Task: estimate the PBEsol+DMFT at 600 K with a fixed double counting, paramagnetic result for orthorhombic AlMn2Si3Sn3 in Cmmm, orthorhombic.
Answer: paramagnet's gap by DMFT 0.0 eV, mass enhancement by DMFT 1.31, electronic heat capacity coefficient γ by DMFT, per formula unit 12.1 mJ/(mol K²), largest instantaneous local moment along one axis by DMFT 1.78 μB and lasting local moment by DMFT 0.48 μB

Task: estimate the DFT-r2SCAN result for monoclinic O9P2SnSr2 in C2/c, monoclinic (remark: without LO-TO splitting).
Answer: highest zone-center phonon 1136 cm-1

Q: What does r²SCAN+rVV10 shifted to the HSE06 gap give for tetragonal Br4Cu2Mg in I-42m, tetragonal?
A: The refractive index at 589 nm (across c) is 1.98 and the refractive index at 589 nm (along c) is 1.95.

Q: What does DFT-r2SCAN give for orthorhombic Se4TiV2 in Fdd2, orthorhombic?
A: The energy above hull is 21 meV/atom, the cohesive energy is 4.60 eV/atom and the density is 5.49 g/cm³.

Q: What does DFT-r2SCAN give for monoclinic FeLa4OS6 in Cm, monoclinic?
A: The mean Bader basin volume (La) is 20.3 Å³, the mean Bader basin volume (Fe) is 13.1 Å³, the mean Bader basin volume (O) is 13.5 Å³ and the mean Bader basin volume (S) is 27.6 Å³.

Q: What does LMBJ give for cubic AlNbO6Sr2 in Fm-3m, cubic ((001) in-plane biaxial strain of -3%)?
A: The electron effective mass is 1.15 m_e.

Task: estimate the DFT-r2SCAN result for monoclinic Ag6GaMg3 in P21/m, monoclinic.
Answer: field gradient Vzz (Ga) -2.81 ×10²¹ V/m², field gradient's asymmetry (Ga) 0.39, quadrupole coupling size (Ga) 11.6 MHz and highest NQR line (Ga) 5.95 MHz

Task: estimate the DFT-r2SCAN result for triclinic C16H20N2O2 in P1, triclinic.
Answer: r2SCAN gap without the coupling 4.45 eV

Task: estimate the DFT-r2SCAN result for the (010) surface of orthorhombic B2Mn4Si in Cmmm, orthorhombic.
Answer: work function 4.64 eV

Q: What does a photodiode's simulation (drift-diffusion, with HSE06's gap and AMSET on r²SCAN's bands) give for Al2CS in I-42d (wavelength: 355, thickness: 2000, diameter: 80, bias: 5, gap: HSE06, bands: semilocal)?
A: The photodiode bandwidth is 5.65 GHz, the quantum efficiency at 355 nm is 2 %, the bandwidth-efficiency product is 0.11 GHz and the saturation current density is 653.4 A/cm².

Task: estimate the DFT-r2SCAN result for tetragonal BaGe2Zn6 in P4/mmm, tetragonal.
Answer: permittivity at 633 nm (ε1) 2.9 and permittivity at 633 nm (ε2) 29

Task: estimate the PET-MAD-S 1.6 (machine-learned potential) result for MoAs2 in Fd-3m (remark: without LO-TO splitting).
Answer: highest zone-center phonon 336 cm-1